DFT results

Formula & Space group & Case & Theory & Remark & Result \\
\hline
NiGeS3 & C2/m & - & r2SCAN+rVV10 & - & mean Bader charge (Ni) 0.57 e; mean Bader charge (Ge) 1.37 e; mean Bader charge (S) -0.65 e \\
film of CoGe2(201) on Ba3As2O8(01-12) & - & - & r2SCAN+rVV10 with HSE06 band edges & this method failed a lab check: a barrier's change between two metals on one substrate & electron barrier 2.19 eV; hole barrier 4.08 eV \\
V2RhAu & P4/mmm & - & r²SCAN & The state that began with all its spins parallel has lost its moments, and lies 62 meV per spin above this order in r2SCAN, which is far less than parallel spins do in the model. So its spins don't follow the model, and none of these values can be relied on & mean field temperature 575 K; Curie Weiss temperature -1190 K; magnon bandwidth 261 meV \\
Pd6SnSb & P4/mmm & - & r²SCAN & metallic, and in good metals electrons carry most of the heat & bulk over shear modulus 3.05; longitudinal sound speed 4.54 km/s; transverse sound speed 2.17 km/s; mean sound speed 2.44 km/s; Debye temperature 287 K; minimum lattice thermal conductivity 0.77 W/(m K) \\
ZrTa2WC4 & C2/m & - & HSE & - & energy of formation -0.58 eV/atom \\
Ti3Ta2B6 & Cmmm & - & r²SCAN & - & mean Bader charge (Ti) 1.45 e; mean Bader charge (Ta) 0.98 e; mean Bader charge (B) -1.05 e \\
MnPt3Cu & Cmcm & - & r²SCAN & - & quadrupole coupling size (Cu) 10.2 MHz; highest NQR line (Cu) 5.13 MHz \\
AgCuAl2Te4 & I-4 & - & r2SCAN+rVV10 & - & mean Bader basin volume (Ag) 24.4 Å³; mean Bader basin volume (Cu) 17.1 Å³; mean Bader basin volume (Al) 8.6 Å³; mean Bader basin volume (Te) 42.5 Å³ \\
BaNaMg2In2 & P-3m1 & - & PET-OMat-S (machine-learned potential) & - & energy of formation -0.21 eV/atom \\
Sc2O2Se & P-3m1 & - & SevenNet-l3i5 (machine-learned potential) & - & volume 14.8 Å³/atom \\
ZnCd3STe3 & P3m1 & - & HSE & - & density 5.415 g/cm³; mean distance to the nearest neighbour 2.689 Å; lattice constant a 4.441 Å; lattice constant c 14.68 Å; mean distance from the Zn site to its 4 nearest neighbours 2.628 Å \\
TeSe3O & P1 & electrons & r2SCAN + SOC & - & Seebeck coefficient at 900 K (doping 1e+18 per cm³) -741 μV/K; Seebeck coefficient at 900 K (doping 1e+19 per cm³) -548 μV/K; Seebeck coefficient at 900 K (doping 1e+20 per cm³) -349 μV/K; Seebeck coefficient at 900 K (doping 1e+21 per cm³) -148 μV/K \\
Al2GaB2P5 & Cm & +4.5% uniaxial strain along [010] & r²SCAN & without LO-TO splitting & top optical phonon 694 cm-1 \\
La2Fe2C3 & C2/m & - & r²SCAN & - & elastic constant (C46) 4.5 GPa \\
(010)-oriented SrMn(SeO3)2 surface & P21/c & terminated by O over half a layer of Se, O and SrO & r2SCAN+U & - & moment within spheres of topmost atoms (Mn) 4.11 μB \\
Nb8Ir & Fmmm & - & r²SCAN & - & states at the Fermi level 0.81 per eV per atom \\
Y2VPt9 & P4/mmm & - & r²SCAN & - & computed band gap 0.00 eV \\
(101)-oriented TaW surface & Imma & terminated by W over Ta & r²SCAN & - & tensile surface stress averaged over directions 3.8 N/m \\
BaPt2B & Ima2 & - & r²SCAN & - & mean Bader charge (Ba) 1.36 e; mean Bader charge (Pt) -0.84 e; mean Bader charge (B) 0.32 e \\
Pd5Zn2In & I4/mmm & - & r²SCAN & - & elastic constant (C11) 223 GPa; elastic constant (C12) 118 GPa; elastic constant (C13) 141 GPa; elastic constant (C33) 195 GPa; elastic constant (C44) 76.8 GPa; elastic constant (C66) 64.8 GPa \\
amorphous Fe74B26 alloy & - & - & r²SCAN & a learned potential made the glass & harmonic heat capacity (100 K) 0.226 J/(g K); harmonic heat capacity (150 K) 0.331 J/(g K); harmonic heat capacity (200 K) 0.398 J/(g K); harmonic heat capacity (250 K) 0.441 J/(g K); harmonic heat capacity (300 K) 0.471 J/(g K); harmonic heat capacity (400 K) 0.506 J/(g K) \\
Li5NiMn2O8 & C2/m & - & r2SCAN+U & - & energy of formation -1.99 eV/atom \\
NiTa8C4S8 & R-3m & - & r²SCAN & - & energy of formation -1.01 eV/atom \\
infinite-layer SrCuO2 & P4/mmm & - & r²SCAN & - & electrons per atom (filled shells, Cu 3d) 9.3; band centre from the Fermi level (filled shells, Cu 3d) -2.99 eV; electrons per atom (filled shells, O 2p) 5.2; band centre from the Fermi level (filled shells, O 2p) -2.81 eV \\